Computed values

LaYRu2Si2 (space group P4mm) by PBEsol+DMFT -> Sommerfeld constant 11.724 mJ/(mol K²)
NbPdZn2 (space group P4/mmm) by PBEsol+DMFT -> Sommerfeld constant 4.704 mJ/(mol K²)